Computed values

- FeSi2O6 (space group C2/c): r2SCAN+U+rVV10 convex hull distance ΔE_hull 95 meV/atom, theoretical density 3.24 g cm⁻³
- FeTeS (space group Pmn2_1): DFT-r2SCAN convex hull distance ΔE_hull 167 meV/atom, cohesive energy E_c 3.50 eV atom⁻¹, theoretical density 6.89 g cm⁻³, DFT+SOC formation energy -0.195 eV atom⁻¹
- BBr3 (space group P6_3/m): r2SCAN+rVV10 convex hull distance ΔE_hull 0.0 meV/atom, cohesive energy E_c 3.24 eV atom⁻¹, theoretical density 3.50 g cm⁻³; vs experimental value: density 3.41 g/cm³ (hexagonal, calculated from unit cell)
- Cs2PuBr4Cl2 (space group C2/m): r2SCAN+rVV10 convex hull distance ΔE_hull 6 meV/atom, cohesive energy E_c 3.58 eV atom⁻¹, theoretical density 4.79 g cm⁻³, DFT+SOC formation energy -2.059 eV atom⁻¹
- SrFe(CO3)2 (space group P-1): r2SCAN+U convex hull distance ΔE_hull 22 meV/atom, theoretical density 3.69 g cm⁻³
- BaBAsS4 (space group Pnma): r2SCAN+rVV10 convex hull distance ΔE_hull 0.0 meV/atom, cohesive energy E_c 4.45 eV atom⁻¹, theoretical density 3.39 g cm⁻³
- MgCdTe2 (space group P3m1): r2SCAN+rVV10 convex hull distance ΔE_hull 77 meV/atom, cohesive energy E_c 2.73 eV atom⁻¹, theoretical density 5.27 g cm⁻³, DFT+SOC formation energy -0.688 eV atom⁻¹
- Cd2PtI8 (space group C2/m): r2SCAN+rVV10 convex hull distance ΔE_hull 48 meV/atom, cohesive energy E_c 2.27 eV atom⁻¹, theoretical density 5.65 g cm⁻³, DFT+SOC formation energy -0.399 eV atom⁻¹